Calculated properties

| crystal | symmetry | case | method | result |
|---|---|---|---|---|
| monoclinic SrCa(O$_2$)$_2$ (100) surface | C2, monoclinic | half a layer of O termination above O, from the bulk band edges | r²SCAN | CBM depth below vacuum 2.29 eV |
| orthorhombic HfTiLiCuSn$_4$ | Pmm2, orthorhombic | - | AM05 | near-Fermi-level density of states (DOS, window half-width ≈ 0.2 eV) 0.546 states/eV per atom |